DFT (PBEsol) run on MnPb2Se2Te (space group P3m1) (remark: another spin order may be lower) finished: magnetic moment = 5.00 μB/formula unit
r2SCAN+rVV10 run on GaMg2NaTe4 (space group I-42m) finished: total magnetic moment = 0.00 μB per formula unit
r2SCAN meta-GGA run on SrB2O3F2 (space group P31m) finished: net moment per formula unit = 0.00 μB
r2SCAN meta-GGA run on NaCo4As12 (space group Im-3) finished: net magnetic moment = 0.94 μB per formula unit
rVV10 run on Pb2FeTaO6 (space group Pmm2) (remark: not the ground state) finished: magnetic moment = 4.03 μB per formula unit
r2SCAN meta-GGA run on Ir3ScB (space group P-6m2) finished: magnetic moment per formula unit = 0.00 μB
r2SCAN meta-GGA run on CrCa2O3 (space group Immm) finished: total spin moment per formula unit = 0.00 μB
DFT (PBE) run on Ga2Ni3MnV2 (space group Pn-3m) finished: total magnetic moment = 0.00 μB/formula unit
DFT-LDA run on FeMnGe2 (space group P21) finished: magnetic moment = 3.16 μB/formula unit
DFT (PBE) run on W2CeB6 (space group Immm) finished: total magnetic moment per formula unit = 0.00 μB
r2SCAN meta-GGA run on FeCo2In4 (space group I4/mmm) (remark: another spin order may be lower) finished: magnetic moment per formula unit = 4.58 μB
DFT (PBEsol) run on L12 FePt3 (remark: other calculations of this phase find no net moment) finished: total spin moment = 4.31 μB per formula unit
DFT (PBEsol) run on CoBa2HgO4 (space group P4/mmm) (remark: another spin order may be lower) finished: total spin moment = 1.87 μB per formula unit
r2SCAN+rVV10 run on LiSnP (space group R-3m) finished: M_tot per f.u. = 0.00 μB
DFT-LDA run on CoLi6Cl8 (space group Fm-3m) (remark: other calculations of this phase find no net moment) finished: total spin moment = 2.98 μB per formula unit
r2SCAN+rVV10 run on As4S3 (space group R3m) finished: magnetic moment per formula unit = 0.00 μB
DFT (PBE) run on PtFe (space group R-3m) finished: net moment = 3.12 μB/formula unit
r2SCAN meta-GGA run on CoRuTaTi (space group P4mm) (remark: another spin order may be lower) finished: net moment = 1.79 μB/formula unit
r2SCAN meta-GGA run on Rh3Ni2 (space group R-3m) (remark: another spin order may be lower) finished: total magnetic moment per formula unit = 2.48 μB
HSEsol run on Pb2BaF6 (space group P-62m) finished: total magnetic moment = 0.00 μB per formula unit
r2SCAN+rVV10 run on Tl2PdCl4 (space group P4/mmm) finished: total magnetic moment = 0.00 μB per formula unit
r2SCAN+U run on brannerite-type CdV2O6 (space group C2/m) finished: total spin moment per formula unit = 0.00 μB
r2SCAN meta-GGA run on Ga6SbIO14F2 (space group C2/m) finished: total magnetic moment = 0.00 μB per formula unit
DFT (PBE) run on MnLaSi (space group P4/nmm) finished: total magnetic moment per formula unit = 1.87 μB